Calculated properties

r²SCAN gives Zr8Al in I4/mmm, tetragonal a net magnetic moment of 0.00 μB/atom.